Simulation summary

SrLaNi₂Sn₄ (#38) by r²SCAN → E_f -0.61 eV atom⁻¹
PdNi4Ag (F-43m) by SevenNet-l3i5 (machine-learned potential) → E_f 0.09 eV atom⁻¹